First-principles data

r2SCAN+rVV10 run on a-As0.31Se0.31Ge0.26Ga0.12 (remark: a learned potential made the glass; its conductivities tend to be high) finished: Cahill-Pohl minimum thermal conductivity at 300 K = 0.40 W/(m K), Cahill-Pohl minimum thermal conductivity at high temperature = 0.42 W/(m K), longitudinal speed of sound = 3.08 km/s, transverse speed of sound = 1.72 km/s
r2SCAN+rVV10 run on a-In0.95Ge0.05Ox (remark: a learned potential made the glass) finished: Cahill-Pohl minimum thermal conductivity at 300 K = 0.88 W/(m K), Cahill-Pohl minimum thermal conductivity at high temperature = 0.97 W/(m K), longitudinal speed of sound = 4.93 km/s, transverse speed of sound = 2.44 km/s
r2SCAN+rVV10 run on a-Ti0.52Ga0.48O1.76 (remark: a learned potential made the glass) finished: Cahill-Pohl minimum thermal conductivity at 300 K = 1.1 W/(m K), Cahill-Pohl minimum thermal conductivity at high temperature = 1.3 W/(m K), longitudinal speed of sound = 6.02 km/s, transverse speed of sound = 3.13 km/s
r2SCAN+rVV10 run on amorphous Sn51Ga49 oxide (remark: a learned potential made the glass) finished: Cahill-Pohl minimum thermal conductivity at 300 K = 1.0 W/(m K), Cahill-Pohl minimum thermal conductivity at high temperature = 1.1 W/(m K), longitudinal speed of sound = 5.33 km/s, transverse speed of sound = 2.79 km/s